Na6O25Se2W6 (#5) by r²SCAN shifted to the HSE06 gap → refractive index at long wavelengths 2.03, electronic permittivity 4.12, refractive index at 589 nm 2.09, birefringence at long wavelengths 0.053, birefringence at 589 nm 0.072, Abbe number 22
Li2USn3Se6 (C2/m) by r²SCAN+rVV10 shifted to the HSE06 gap → refractive index at long wavelengths 3.11, electronic permittivity 9.67, refractive index at 589 nm 3.55, birefringence at long wavelengths 0.216, birefringence at 589 nm 0.294, onset of direct absorption at 1 per μm 1.58 eV
C5H9NO2PbS (#4) by r²SCAN shifted to the HSE06 gap+SOC → refractive index at long wavelengths 1.95, electronic permittivity 3.81, refractive index at 589 nm 2.02, birefringence at long wavelengths 0.121, birefringence at 589 nm 0.169, Abbe number 17
Br3CsTl (#148) by r²SCAN+rVV10 shifted to the HSE06 gap → refractive index at long wavelengths 2.28, electronic permittivity 5.20, refractive index at 589 nm 1.29, birefringence at long wavelengths 0.105, birefringence at 589 nm 0.260, onset of direct absorption at 1 per μm 1.65 eV
TlSrI3 (Cmcm) by r²SCAN+rVV10 shifted to the HSE06 gap → refractive index at long wavelengths 2.08, electronic permittivity 4.32, refractive index at 589 nm 2.16, birefringence at long wavelengths 0.051, birefringence at 589 nm 0.059, Abbe number 18
GeNaO12P3Ti (#148) by r²SCAN shifted to the HSE06 gap → refractive index at long wavelengths 1.73, electronic permittivity 2.98, refractive index at 589 nm 1.76, birefringence at long wavelengths 0.015, birefringence at 589 nm 0.015, Abbe number 33
CsRbSeSiTe2 (#12) by r²SCAN+rVV10 shifted to the HSE06 gap → refractive index at long wavelengths 2.13, electronic permittivity 4.53, refractive index at 589 nm 2.26, birefringence at long wavelengths 0.209, birefringence at 589 nm 0.293, onset of direct absorption at 1 per μm 2.77 eV
BaFScTe2 (#123) by r²SCAN+rVV10 shifted to the HSE06 gap → refractive index at long wavelengths 2.74, electronic permittivity 7.49, refractive index at 589 nm 3.23, birefringence at long wavelengths 0.602, birefringence at 589 nm 0.939, onset of direct absorption at 1 per μm 1.59 eV
Na2O7P2Pd (#15) by r²SCAN shifted to the HSE06 gap → refractive index at long wavelengths 1.68, electronic permittivity 2.81, refractive index at 589 nm 1.70, birefringence at long wavelengths 0.050, birefringence at 589 nm 0.056, Abbe number 36
Cl2F6Ga2Pb (#164) by r²SCAN+rVV10 shifted to the HSE06 gap → refractive index at long wavelengths 1.56, electronic permittivity 2.43, refractive index at 589 nm 1.58, birefringence at long wavelengths 0.058, birefringence at 589 nm 0.062, Abbe number 46
FeAlF6 (R-3) by r²SCAN+U shifted to the HSE06 gap → refractive index at long wavelengths 1.47, electronic permittivity 2.17, refractive index at 589 nm 1.49, birefringence at long wavelengths 0.003, birefringence at 589 nm 0.004, Abbe number 49
rubidium hydrogen sulfate (#14) by r²SCAN shifted to the HSE06 gap → refractive index at long wavelengths 1.51, electronic permittivity 2.28, refractive index at 589 nm 1.52, birefringence at long wavelengths 0.020, birefringence at 589 nm 0.021, Abbe number 87 [lab value: RbHSO4 (orthorhombic): refractive index = 1.473 (at 589 nm)]
bismuth selenite (#14) by r²SCAN shifted to the HSE06 gap+SOC → refractive index at long wavelengths 2.08, electronic permittivity 4.34, refractive index at 589 nm 2.15, birefringence at long wavelengths 0.027, birefringence at 589 nm 0.031, Abbe number 22
strontium germanate (#14) by r²SCAN shifted to the HSE06 gap → refractive index at long wavelengths 1.69, electronic permittivity 2.87, refractive index at 589 nm 1.71, birefringence at long wavelengths 0.049, birefringence at 589 nm 0.051, Abbe number 51
GdMoO4F (P21/c) by r²SCAN shifted to the HSE06 gap → refractive index at long wavelengths 1.96, electronic permittivity 3.85, refractive index at 589 nm 2.01, birefringence at long wavelengths 0.061, birefringence at 589 nm 0.067, Abbe number 31
Cu2CdI3Br (Cm) by r²SCAN+rVV10 shifted to the HSE06 gap → refractive index at long wavelengths 2.17, electronic permittivity 4.70, refractive index at 589 nm 2.29, birefringence at long wavelengths 0.033, birefringence at 589 nm 0.046, onset of direct absorption at 1 per μm 2.45 eV